formula & space group & system & theory & CBM depth below vacuum [eV] \\
\hline
SrMgSbF & P4/nmm & (101) surface, ending in Sb over MgF, from the bulk band edges & r2SCAN & 3.45 \\
ordered PbZr$_{0.75}$Ti$_{0.25}$O$_3$ & Cm & (010) surface plane, terminated by half a plane of Pb$_2$Zr$_2$O$_2$, with O beneath, from the bulk band edges & HSE06 & 1.52 \\
LaF$_3$ & P6$_3$/mmc & (10-11) surface plane, F-terminated, with 2 F beneath, from the bulk band edges & r2SCAN & 1.89 \\
Nb$_2$Tl$_4$S$_{11}$ & P-1 & (001) surface plane, S-terminated, with Tl beneath, from the bulk band edges & HSE06 & 3.51 \\
TaTiCrO$_6$ & P4$_2$nm & (110) surface plane, terminated by 3 O, with Cr$_2$Ti$_2$Ta$_2$O$_6$ beneath, from the bulk band edges & r2SCAN+U & 4.96 \\
FeSi-type RuSi & - & (110) surface plane, Si-terminated, with RuSi beneath, from the bulk band edges & r2SCAN & 4.94 \\
FrZnBi & - & (11-20) film, about 9 Å thick, with Sb for the outermost Bi & BEEF-vdW & 2.92 \\
Mo$_2$InAgO$_8$ & P-3m1 & (10-11) surface plane, terminated by half a plane of Ag, with O beneath, from the bulk band edges & r2SCAN & 3.99 \\
Bi3SbTe6 & P21/m & (001) surface, ending in Te over Bi and Te, from the bulk band edges & HSE06 & 4.10 \\
AgCaF$_3$ & Pnma & (001) surface plane, terminated by 2 F, with F beneath, from the bulk band edges & r2SCAN & 3.50 \\
YAP (AlYO$_3$) & - & (001) surface plane, 7.7 Å film & PBEsol & 2.80 \\
Cu$_2$Lu$_2$O$_5$ & Pna2$_1$ & (001) surface plane, terminated by half a plane of O, with Cu beneath, from the bulk band edges & HSE06 & 3.34 \\